First-principles data

* C11H14O5 [P21, No. 4]: r2SCAN+SOC valence-band spin splitting 0.00 meV, conduction-band spin splitting 0.00 meV
* ordered Mg0.5Hg0.5Cl2 [C2/m, No. 12]: r2SCAN+SOC valence-band spin splitting 0.00 meV, valence-band linear Rashba/Dresselhaus spin-splitting coefficient 0.00 eV Å, conduction-band spin splitting 0.00 meV, CB spin-splitting coefficient α 0.00 eV Å